DFT results

Formula & Symmetry & Case & Theory & Remark & Result \\
\hline
non-crystalline Si$_{19.3}$Al$_{17.8}$O$_{57.8}$N$_{5}$ & - & - & r2SCAN+rVV10 & a learned potential made the glass & density 2.730 g/cm³; Young's modulus 112.924 GPa; mean coordination of the cations 4.173; mean bond length 1.724 Å; formation energy -2.869 eV/atom \\
Al$_{3}$Er & R-3m, rhombohedral & - & r2SCAN & - & unscreened plasma energy of free electrons 4.05 eV; least unscreened plasma energy over polarisations 3.96 eV; lowest plasmon 15.28 eV; plasmonic quality −ε1/ε2 at 633 nm 0.03; sunlight absorbed by an opaque piece 37 %; daylight through a 10 nm film 14 % \\
GaInCuAgTe$_{4}$ & I-4, tetragonal & (100) face & r2SCAN & - & surface energy 0.58 J/m2 \\
La$_{2}$P$_{3}$N$_{7}$ & C2/c, monoclinic & - & r2SCAN & - & mean phonon frequency (La) 136 cm-1; mean phonon frequency (P) 565 cm-1; mean phonon frequency (N) 606 cm-1 \\
Sc$_{2}$S$_{3}$ & Fddd, orthorhombic & - & r2SCAN & - & bulk over shear modulus 1.48; longitudinal sound speed 6.37 km/s; transverse sound speed 3.80 km/s; mean sound speed 4.21 km/s; Debye temperature 451 K; minimum lattice thermal conductivity 1.0 W/(m K) \\
ZnPt$_{2}$La$_{2}$ & Immm, orthorhombic & - & PBEsol & - & bulk modulus 103 GPa \\
AlMg$_{2}$AgTe$_{4}$ & I-42m, tetragonal & (102) face & the study of adsorption in HSE06 (starting from r2SCAN+rVV10's structures) & - & adsorption energy of O by HSE06 0.79 eV; adsorption energy of S by HSE06 0.14 eV; adsorption energy of O less that of S by HSE06 0.64 eV \\
GaSr$_{3}$K$_{3}$Sb$_{4}$ & P6$_{3}$mc, hexagonal & - & r2SCAN+rVV10 & - & energy above hull 3 meV/atom; cohesive energy 2.97 eV/atom; density 3.92 g/cm³; formation energy with spin-orbit coupling -0.895 eV/atom \\
IrRh$_{3}$Ba$_{2}$Ge$_{4}$ & P-4m2, tetragonal & (100) face, BaRh$_{2}$Ge$_{2}$ termination above BaRhIrGe$_{2}$ & r2SCAN & - & work function 3.74 eV \\
cubic perovskite FeSrO$_{3}$ & - & -3% biaxial strain in the (110) plane & PBEsol & - & lowest optical phonon at the zone centre (negative if imaginary) 155.3 cm⁻¹ \\
FeCH$_{3}$PO$_{3}$·H$_{2}$O & P2$_{1}$, monoclinic & - & r2SCAN+rVV10 & - & electron mass within layers 28 m_e; electron density of states mass 28 m_e; effective density of conduction states at 300 K 3.7e+21 per cm³; distance to the next conduction band of its spin 0.02 eV; hole density of states mass 33 m_e; effective density of valence states at 300 K 4.8e+21 per cm³ \\
Al$_{3}$Ni$_{3}$Er$_{5}$Ge$_{4}$ & Pmmn, orthorhombic & - & r2SCAN & 4f levels left out & theoretical band gap 0.00 eV \\